Q: What does r²SCAN with HSE06 band edges give for crystalline Mo₃Tc/a-ZrO₂, interfacial oxygen 7 nm⁻² (remark: a learned potential made the glass; doubtful)?
A: The Schottky barrier to the valence band is 3.497 eV.

Task: estimate the DFT (r2SCAN) result for the Ni 2p core level of La₃Ni (Pnma) (reference: NiAl, in space group 221).
Answer: XPS binding energy referenced to EF 852.61 eV, core-level shift -0.19 eV, initial-state contribution to the core-level shift -0.09 eV and final-state screening contribution to the chemical shift -0.10 eV

Task: estimate the DD-RSH-CAM result for a La-for-Ca substitution in Li₄Ca(BO₃)₂ (Pnnm) (remark: further charges may be stable).
Answer: transition level ε(-/+) measured from the VBM 7.83 eV and transition level ε(-/+) measured down from the CBM 1.45 eV

Q: What does r²SCAN+rVV10 give for RbKNbBr6 (P-31c)?
A: The convex hull distance ΔE_hull is 79 meV per atom, the cohesion energy is 3.37 eV per atom and the mass per unit volume is 3.45 g/cm3.

Task: estimate the hybrid DFT (HSE06) result for Bi2O3 (Pbcn).
Answer: formation energy -1.10 eV per atom
Experimentally, Bi2O3 (monoclinic, P21/c) has a formation enthalpy of -574 kJ/mol (298 K).

Q: What does DFT (r2SCAN) give for LaY₂Sn₇ (Cmmm)?
A: The free-carrier plasma frequency is 4.24 eV, the Fermi velocity vF (rms) is 6.98 ×10⁵ m/s, the λ × ρ0 is 20.7 ×10⁻¹⁶ Ω m², the minimum plasma frequency is 3.18 eV, the maximum plasma frequency is 4.93 eV and the resistivity–mean free path product along the best axis is 16.1 ×10⁻¹⁶ Ω m².

Task: estimate the r²SCAN+rVV10 result for Ba₂Pd₂Al (R3̄m).
Answer: D(EF) 0.53 per eV per atom

Task: estimate the r²SCAN+rVV10 result for Ba₄Pt (R3̄m).
Answer: maximum atomic magnetic moment μ_max 0.14 μ_B, magnetization 0.00 T and Fermi-level spin polarization magnitude 19 %

Q: What does r²SCAN+U give for Sr2ScMoO6 (P21/c)?
A: The Sc NQCC (absolute value) is 15.0 MHz, the highest pure quadrupole resonance frequency of scandium is 3.17 MHz, the Vzz at the Mo nucleus is 7.94 ×10²¹ V/m², the ηQ(Mo) is 0.07, the Mo NQCC (absolute value) is 4.22 MHz and the highest pure quadrupole resonance frequency of molybdenum is 1.27 MHz.

Q: What does r²SCAN+rVV10 with HSE06 band edges give for a Se-for-Cl substitution in tungsten(VI) dichloride dioxide (WO₂Cl₂) (Pmc2₁) (remark: further charges may be stable)?
A: The zero-phonon line (ZPL) for hole capture at q = -1 is 2.28 eV, the lattice relaxation energy for hole capture by the -1 charge state is 0.75 eV, the average phonon energy for hole capture in charge state -1 is 50 meV, the Huang–Rhys factor S (lower bound, hole capture, q = -1) is 14.9, the classical activation energy for non-radiative capture of a hole by the defect with charge -1 is 0.78 eV and the emission maximum assuming radiative hole capture by a center of charge -1 is 1.53 eV.

Q: What does r²SCAN+rVV10 give for tetragonal Pd₄Se(100) with a hexagonal Zr₃Al₃C₅(0001) overlayer?
A: The ideal work of separation is 3.82 J/m^2, the closest atomic contact across the interface is 2.24 angstrom and the Φ(Zr₃Al₃C₅) − Φ(Pd₄Se) is -2.05 eV.

Q: What does r²SCAN+rVV10 give for KTlZnBr₄ (P2₁/m)?
A: The convex hull distance ΔE_hull is 3 meV per atom, the cohesion energy is 2.85 eV per atom, the mass per unit volume is 4.67 g/cm3 and the formation energy E_f calculated with spin–orbit coupling (SOC) is -1.267 eV per atom.

Q: What does r²SCAN+rVV10 with HSE06 band edges give for a Li-for-Zn substitution in MgCdZn₂Se₄ (I4̄2m) (in the growth environment that most promotes this defect) (remark: further charges may be stable)?
A: The formation energy for EF in the middle of the band gap is 0.15 eV.

Q: What does HSE06 + spin-orbit coupling give for holes in Ba₂ZrTiS₆ (R3̄m)?
A: The thermoelectric power at 300 K and a carrier density of 1e+18 cm⁻³ is 455 μV/K, the thermoelectric power at 300 K and a carrier density of 1e+19 cm⁻³ is 262 μV/K, the thermoelectric power at 300 K and a carrier density of 1e+20 cm⁻³ is 116 μV/K and the thermoelectric power at 300 K and a carrier density of 1e+21 cm⁻³ is 75 μV/K.

Task: estimate the DFT (r2SCAN) result for MgPt₆Sb (Fm3̄m).
Answer: density of states at the Fermi energy including spin-orbit interaction 0.54 per eV per atom

Q: What does hybrid DFT (HSE06) give for a Ti vacancy in ZrTiS₄ (C2/m)?
A: The transition level ε(2-/0) measured from the VBM is 0.76 eV, the transition level ε(2-/0) measured down from the CBM is 0.35 eV, the transition level ε(4-/2-) measured from the VBM is 0.96 eV and the transition level ε(4-/2-) measured down from the CBM is 0.16 eV.

Task: estimate the DFT (r2SCAN) result for ScCoSi3 (Cmmm).
Answer: worst-axis ρ0λ 41.3 ×10⁻¹⁶ Ω m²

Q: What does DFT (r2SCAN) give for InAlPAs (P3m1) (at 2 GPa)?
A: The lowest zone-center optical phonon frequency (negative if imaginary) is 62.27 cm-1, the directionally averaged lattice thermal conductivity κL at 300 K is 37.32 W m-1 K-1, the basal-plane (⊥ c) lattice thermal conductivity at T = 300 K is 39.42 W m-1 K-1, the lattice thermal conductivity κL along c at 300 K is 33.11 W m-1 K-1 and the direction-averaged lattice contribution to the thermal conductivity at 300 K with every element isotopically pure is 37.42 W m-1 K-1.

Task: estimate the DFT (r2SCAN) result for Sr₃Cu₄Ga₂ (C2/m).
Answer: average atomic basin volume of strontium from Bader analysis 21.2 Å³, average atomic basin volume of copper from Bader analysis 21.0 Å³ and average atomic basin volume of gallium from Bader analysis 25.8 Å³

Task: estimate the DFT (r2SCAN) result for an O antisite on the N site in sinoite (disilicon dinitride oxide).
Answer: metastable transition level ε(0/+) measured from the VBM 3.91 eV, metastable transition level ε(-/0) measured from the VBM 3.85 eV and metastable transition level ε(2-/-) measured from the VBM 5.70 eV

Task: estimate the DFT (r2SCAN) result for the Co₂Ga₂Sn (011̄1) surface (P3̄m1) (Ga termination above Co).
Answer: local moment on the cobalt atoms nearest the surface 1.39 μ_B

Task: estimate the hybrid DFT (HSE06) result for the (10-10) surface of HfTa2Nb2 (R-3m) (10.9 Å film).
Answer: computed Eg 0.00 eV

Task: estimate the DFT (r2SCAN) result for CoMn2RuN4 (P1).
Answer: stiffness matrix element C45 0.3 GPa, stiffness matrix element C46 11.3 GPa and stiffness matrix element C56 -0.5 GPa

Task: estimate the r²SCAN+rVV10 result for C₁₀H₁₀Cl₂N₂O₈ (P2₁/c).
Answer: convex hull distance ΔE_hull 692 meV per atom, cohesion energy 4.36 eV per atom and mass per unit volume 1.86 g/cm3